Simulation summary

Crystal & Space group & Functional & Result \\
\hline
HfGeTe₄ & Cm & rev-vdW-DF2 & net magnetization 0.00 Bohr magnetons per atom \\
Nb₅GaSb₂ & I4/mcm & DFT-r2SCAN & B0 174 GPa \\